DFT results

[DFT (r2SCAN)] VIrGe [F-43m]: density of states effective mass for electrons = 0.99 mₑ, effective density of states for electrons at T = 300 K = 2.5e+19 cm^-3, energy of the next conduction band above the lowest one = 1.06 eV, hole effective mass m_h* = 0.91 mₑ, hole density-of-states effective mass = 3.8 mₑ, effective density of states at the valence band edge at 300 K = 1.8e+20 cm^-3
[DFT (r2SCAN)] BaAgGaF₆ [P312]: density of states effective mass for electrons = 0.58 mₑ, effective density of states for electrons at T = 300 K = 1.1e+19 cm^-3, energy of the next conduction band above the lowest one = 3.06 eV, hole density-of-states effective mass = 39 mₑ, effective density of states at the valence band edge at 300 K = 6.1e+21 cm^-3, energy separation between the two highest valence bands = 0.00 eV
[DFT (r2SCAN)] Y₂Zr₂O₇ (yttrium zirconate) [Fd3̄m]: density of states effective mass for electrons = 0.78 mₑ, effective density of states for electrons at T = 300 K = 1.7e+19 cm^-3, energy of the next conduction band above the lowest one = 1.73 eV, hole effective mass m_h* = 1.5 mₑ, hole density-of-states effective mass = 6.2 mₑ, effective density of states at the valence band edge at 300 K = 3.9e+20 cm^-3
[r²SCAN+rVV10] Ag₃BrCl₂ [Cc]: density of states effective mass for electrons = 0.28 mₑ, effective density of states for electrons at T = 300 K = 3.7e+18 cm^-3, energy of the next conduction band above the lowest one = 2.02 eV, hole effective mass m_h* = 2.7 mₑ, hole density-of-states effective mass = 6.5 mₑ, effective density of states at the valence band edge at 300 K = 4.1e+20 cm^-3
[r²SCAN+U] RbFeCr2O8 [Pnma]: density of states effective mass for electrons = 17 mₑ, effective density of states for electrons at T = 300 K = 1.8e+21 cm^-3, ΔE to next CB (same spin) = 0.00 eV, hole effective mass m_h* = 8.6 mₑ, hole density-of-states effective mass = 7.9 mₑ, effective density of states at the valence band edge at 300 K = 5.6e+20 cm^-3
[r²SCAN+rVV10] Rb₃GdBr₂Cl₄ [C2]: density of states effective mass for electrons = 25 mₑ, effective density of states for electrons at T = 300 K = 3.2e+21 cm^-3, ΔE to next CB (same spin) = 0.05 eV, spin splitting between the conduction band edges = 1.12 eV, hole effective mass m_h* = 4.7 mₑ, hole density-of-states effective mass = 7.6 mₑ
[DFT (r2SCAN)] Ca₂CuO₂Cl₂ (calcium copper oxychloride) [I4/mmm]: density of states effective mass for electrons = 2.8 mₑ, effective density of states for electrons at T = 300 K = 1.2e+20 cm^-3, ΔE to next CB (same spin) = 3.33 eV, hole effective mass m_h* = 0.58 mₑ, hole density-of-states effective mass = 2.5 mₑ, effective density of states at the valence band edge at 300 K = 1e+20 cm^-3
[r²SCAN+rVV10] CsKSeS [P3m1]: density of states effective mass for electrons = 0.57 mₑ, effective density of states for electrons at T = 300 K = 1.1e+19 cm^-3, energy of the next conduction band above the lowest one = 2.27 eV, hole effective mass m_h* = 3.5 mₑ, hole density-of-states effective mass = 11 mₑ, effective density of states at the valence band edge at 300 K = 9.6e+20 cm^-3
[DFT (r2SCAN)] SrPt₃O₆ [Cmmm]: density of states effective mass for electrons = 2.3 mₑ, effective density of states for electrons at T = 300 K = 8.5e+19 cm^-3, energy of the next conduction band above the lowest one = 0.23 eV, hole effective mass m_h* = 0.95 mₑ, hole density-of-states effective mass = 4.5 mₑ, effective density of states at the valence band edge at 300 K = 2.4e+20 cm^-3
[DFT (r2SCAN)] SrMg2Sn2O7 [I4/mmm]: density of states effective mass for electrons = 0.33 mₑ, effective density of states for electrons at T = 300 K = 4.7e+18 cm^-3, energy of the next conduction band above the lowest one = 2.20 eV, hole effective mass m_h* = 1.5 mₑ, hole density-of-states effective mass = 3.3 mₑ, effective density of states at the valence band edge at 300 K = 1.5e+20 cm^-3
[r²SCAN+U] RaFe₂AmO₅ [P4/nmm]: density of states effective mass for electrons = 0.43 mₑ, effective density of states for electrons at T = 300 K = 7e+18 cm^-3, ΔE to next CB (same spin) = 0.41 eV, spin splitting between the conduction band edges = 0.33 eV, hole effective mass m_h* = 22 mₑ, hole density-of-states effective mass = 15 mₑ
[r²SCAN+rVV10] K₃Ce₂ErS₆ [C2/m]: density of states effective mass for electrons = 1.5 mₑ, effective density of states for electrons at T = 300 K = 4.8e+19 cm^-3, ΔE to next CB (same spin) = 0.05 eV, spin splitting between the conduction band edges = 0.12 eV, hole density-of-states effective mass = 14 mₑ, effective density of states at the valence band edge at 300 K = 1.3e+21 cm^-3
[r²SCAN+U+rVV10] ScInCrCl₆ [C2]: density of states effective mass for electrons = 5.6 mₑ, effective density of states for electrons at T = 300 K = 3.3e+20 cm^-3, ΔE to next CB (same spin) = 0.44 eV, spin splitting between the conduction band edges = 0.44 eV, hole effective mass m_h* = 9.3 mₑ, hole density-of-states effective mass = 6.3 mₑ
[r²SCAN+rVV10] CuGa₂Cl₈ (copper(II) tetrachlorogallate) [P2₁/c]: density of states effective mass for electrons = 18 mₑ, effective density of states for electrons at T = 300 K = 1.9e+21 cm^-3, ΔE to next CB (same spin) = 0.00 eV, spin splitting between the conduction band edges = 3.26 eV, hole effective mass m_h* = 12 mₑ, in-plane hole mass = 8.8 mₑ
[DFT (r2SCAN)] K₂ZnPt₂O₆ [C2/m]: density of states effective mass for electrons = 3.5 mₑ, effective density of states for electrons at T = 300 K = 1.7e+20 cm^-3, energy of the next conduction band above the lowest one = 0.44 eV, hole effective mass m_h* = 6.4 mₑ, hole density-of-states effective mass = 7.1 mₑ, effective density of states at the valence band edge at 300 K = 4.8e+20 cm^-3
[r²SCAN+rVV10] BaOsO4I [C2/m]: density of states effective mass for electrons = 10 mₑ, effective density of states for electrons at T = 300 K = 8.4e+20 cm^-3, ΔE to next CB (same spin) = 0.25 eV, hole effective mass m_h* = 5.1 mₑ, hole density-of-states effective mass = 7.0 mₑ, effective density of states at the valence band edge at 300 K = 4.7e+20 cm^-3
[r²SCAN+rVV10] Rb6Au2BrCl3 [C2/m]: density of states effective mass for electrons = 0.72 mₑ, effective density of states for electrons at T = 300 K = 1.5e+19 cm^-3, energy of the next conduction band above the lowest one = 0.19 eV, hole effective mass m_h* = 4.2 mₑ, hole density-of-states effective mass = 10 mₑ, effective density of states at the valence band edge at 300 K = 8.1e+20 cm^-3